Simulation summary

| Crystal | Symmetry | Theory | Remark | Result |
|---|---|---|---|---|
| Re3Ce2Si5 | No. 128 | DFT (r2SCAN) | - | conventional cell volume 678.8 Å³; number of atoms in the cell 40 |
| GdNaCs2H4F2 | No. 44 | r2SCAN+rVV10 | - | conventional cell volume 381.6 Å³; number of atoms in the cell 20 |
| AlLaO3 | No. 156 | DFT (PBE) | - | conventional cell volume 69.46 Å³; number of formula units Z 1; volume per atom 13.89 Å³ |
| WReSe3Te | P3m1 | rev-vdW-DF2 | - | conventional cell volume (Z = 1) 131.3 Å³ |
| W3CrO12 | Cm | DFT (PBEsol) | - | conventional cell volume (32 atoms) 435.9 Å³ |
| Co5MoCr2 | No. 65 | DFT (r2SCAN) | - | conventional cell volume (16 atoms) 175.5 Å³ |
| Ti3Ag | Pm-3n | BEEF-vdW | - | conventional cell volume 136.6 Å³; number of atoms in the cell 8 |
| TiZrO4 | No. 13 | rigid-ion Morse (force field) | - | conventional cell volume (12 atoms) 154.1 Å³ |
| Zr7Te | No. 225 | DFT (r2SCAN) | - | conventional cell volume (Z = 4) 722.6 Å³ |
| AlSc3 | No. 221 | DFT (PBEsol) | - | conventional cell volume (Z = 1) 83.73 Å³ |
| KNa2Hg3Sb3 | P-62m | HSEsol | - | conventional cell volume (9 atoms) 287.6 Å³ |
| CdMgS2 | No. 115 | LAK | - | conventional cell volume (4 atoms) 98.22 Å³ |
| SnCrMoSe6 | P3m1 | rev-vdW-DF2 | - | conventional cell volume 197.6 Å³; number of atoms in the cell 9 |
| Li4Hf2ZnIn5 | I4/mmm | DFT (PBEsol) | - | conventional cell volume 436.7 Å³; number of formula units Z 2 |
| NiNb2 | No. 194 | SCAN+rVV10 | - | conventional cell volume (6 atoms) 91.71 Å³ |
| 15R-ZnS | - | DFT (PBE) | - | conventional cell volume (hexagonal axes) 605.7 Å³; number of atoms in the cell 30 |
| Fe3Pt4Ni2 | C2/m | DFT (PBEsol) | - | conventional cell volume 233.3 Å³; number of formula units Z 2 |
| SnO2 | Fd-3m | PBEsol+D3(BJ) | - | conventional cell volume 683.1 Å³; number of formula units Z 8 |
| Sr2ZnO6Se | No. 4 | DFT (r2SCAN) | - | conventional cell volume 304.8 Å³; number of atoms in the cell 20 |
| InAuClBr | No. 38 | rev-vdW-DF2 | - | conventional cell volume 200.7 Å³; number of formula units Z 2 |
| MnPt4Ni4 | I4/mmm | hybrid DFT (HSE06) | doubtful | conventional cell volume (18 atoms) 248.4 Å³ |
| Bi6HfTe2 | No. 164 | r2SCAN+D4 | - | conventional cell volume (Z = 1) 318.8 Å³ |
| Sn2ZnMgSb4 | No. 82 | HISS | - | conventional cell volume 1565 Å³; number of atoms in the cell 48 |
| ZrPbO3 | No. 38 | DFT-LDA | - | conventional cell volume 140.8 Å³; number of formula units Z 2 |
| MgNaPO4 | No. 173 | DFT (PBEsol) | - | conventional cell volume 551.9 Å³; number of formula units Z 6 |
| Mg2SrN2 | No. 164 | DFT (r2SCAN) | - | conventional cell volume (Z = 1) 71.70 Å³ |
| Ta4SrO11 | No. 182 | DFT (PBEsol) | - | conventional cell volume (Z = 2) 417.4 Å³; volume per atom 13.04 Å³ |
| Si2GeO6 | No. 5 | rigid-ion Morse (force field) | - | conventional cell volume (Z = 2) 247.3 Å³ |
| PbP6 | No. 2 | rev-vdW-DF2 | - | conventional cell volume (7 atoms) 145.8 Å³; volume per atom 20.82 Å³ |
| LuBr2Cl | No. 1 | optB88-vdW | - | conventional cell volume 252.2 Å³; number of atoms in the cell 8 |
| SnSi29N40 | Pm | DFT (r2SCAN) | - | conventional cell volume 739.9 Å³; number of formula units Z 1 |
| Ga12Ru3Fe | No. 38 | hybrid DFT (HSE06) | - | conventional cell volume 544.1 Å³; number of formula units Z 2 |